crystal & symmetry & system & method & result \\
\hline
TlPb$_{2}$AlF$_{8}$ & #2 & - & r2SCAN shifted to the HSE06 gap & n$_{∞}$ 1.74; ε$_{∞}$ 3.02; n(589 nm) 1.77; Δn (long-wavelength limit) 0.039; double refraction for 589 nm light 0.043; Abbe no. 35 \\
AuO & C2/c & holes & HSE06+SOC & S at carrier concentration 1e+18 cm⁻³ and T = 900 K 21 uV/K; S at carrier concentration 1e+19 cm⁻³ and T = 900 K 26 uV/K; S at carrier concentration 1e+20 cm⁻³ and T = 900 K 66 uV/K; S at carrier concentration 1e+21 cm⁻³ and T = 900 K 99 uV/K \\
C$_{13}$H$_{14}$Br$_{2}$ & #2 & - & r2SCAN+rVV10 & energy above the hull (EAH) 352 meV per atom; cohesive energy 4.50 eV/atom; density 1.81 g/cm3 \\
NiPt$_{5}$Cu$_{4}$ & #123 & - & DFT (r2SCAN) & shear elastic modulus 72.6 GPa; Young's modulus (Y) 196 GPa; negative ratio of transverse to axial strain 0.35; density 16 g/cm3; K 217 GPa; elastic anisotropy (universal index) 0.92 \\